Computed values

formula & symmetry & method & phonon entropy at 50 K [J/(mol K)] & phonon entropy at 100 K [J/(mol K)] & phonon entropy at 200 K [J/(mol K)] & phonon entropy at 298 K [J/(mol K)] & phonon entropy at 600 K [J/(mol K)] & phonon entropy at 1000 K [J/(mol K)] \\
\hline
Ca$_2$TeF$_2$ & I4/mmm, #139 & r2SCAN & 14.5 & 47.5 & 108.0 & 152.0 & 235.0 & 298.0 \\
Co8RuS8 & Fm-3m & r2SCAN & 15 & 76 & 236 & 369 & 641 & 852 \\
TiFeRuSn & F-43m, #216 & r2SCAN & 5.6 & 28.0 & 76.4 & 111.6 & 178.4 & 228.4 \\
ordered MoTe$_{0.5}$Se$_{0.5}$S & P3m1, #156 & r2SCAN+rVV10 & 6.0 & 21.6 & 54.6 & 79.5 & 128.7 & 166.2 \\
Rh2(SeO3)3 & P63/m & r2SCAN & 21 & 71 & 179 & 273 & 477 & 645 \\
Ba$_3$Al$_{10}$TiO$_{20}$ & C2/m, #12 & r2SCAN & 37 & 129 & 350 & 554 & 1030 & 1435 \\
Cs$_3$Cr$_2$Cl$_9$ & P6$_3$/mmc, #194 & r2SCAN+U+rVV10 & 87 & 211 & 399 & 526 & 762 & 938 \\
Mg$_3$RuO$_6$ & R-3, #148 & r2SCAN & 6 & 31 & 103 & 171 & 320 & 441 \\
NaTiVS4 & Cm & r2SCAN & 15.4 & 56.0 & 136.5 & 196.7 & 312.2 & 399.7 \\
Ca4PdO6 & R-3c & r2SCAN & 9 & 45 & 140 & 220 & 390 & 526 \\
V$_3$O$_2$F$_5$ & Immm, #71 & r2SCAN+U & 13 & 45 & 123 & 193 & 345 & 467 \\
Zn$_2$GaCr$_3$Te$_8$ & R-3m, #166 & r2SCAN+rVV10 & 73 & 207 & 407 & 538 & 777 & 953 \\
CsH$_2$AsO$_4$ & Fdd2, #43 & r2SCAN & 31.2 & 69.6 & 128.8 & 172.8 & 270.4 & 356.8 \\
ZnSnSbP & Cc, #9 & r2SCAN+rVV10 & 20.4 & 53.2 & 105.2 & 141.2 & 208.0 & 258.4 \\
NiIn$_2$S$_4$ & Imma, #74 & r2SCAN & 21.0 & 67.2 & 151.2 & 212.1 & 328.3 & 416.5 \\
Tm2CuB4O10 & P21/c & r2SCAN & 10 & 46 & 133 & 216 & 432 & 626 \\
SrIrCl$_6$ & C2/c, #15 & r2SCAN+rVV10 & 41.6 & 104.8 & 208.0 & 279.2 & 412.8 & 513.6 \\
Tl$_6$TeO$_{12}$ & R-3, #148 & r2SCAN & 57 & 160 & 338 & 481 & 777 & 1011 \\
BaNd$_2$NiO$_5$ & Immm, #71 & r2SCAN+U & 23.4 & 72.0 & 163.8 & 234.9 & 378.9 & 489.6 \\
Sr$_3$CaPtO$_6$ & R-3c, #167 & r2SCAN & 15 & 64 & 166 & 250 & 422 & 558 \\
CoTi2O2(PO4)2 & P21/c & r2SCAN+U & 10 & 48 & 144 & 231 & 435 & 609 \\
lanarkite-type Pb$_2$O(SeO$_4$) & - & r2SCAN & 43.2 & 98.4 & 179.2 & 238.4 & 360.8 & 457.6 \\
Y$_2$TeS$_2$ & Immm, #71 & r2SCAN+rVV10 & 26.0 & 66.0 & 131.5 & 176.5 & 260.5 & 323.5 \\
Y$_3$SbO$_7$ & Cmcm, #63 & r2SCAN & 13 & 53 & 142 & 219 & 385 & 519 \\